Simulation summary

compound & space group & method & result \\
\hline
triclinic NaO14P4Ti2 & #1 & r2SCAN+U & effective density of valence states at 300 K 6.4e+20 per cm³; distance to the next valence band of its spin 2.57 eV; distance to the valence top of the other spin 2.61 eV \\
monoclinic F4RbV & #15 & r2SCAN+U & effective density of valence states at 300 K 4.2e+20 per cm³; distance to the next valence band of its spin 0.03 eV \\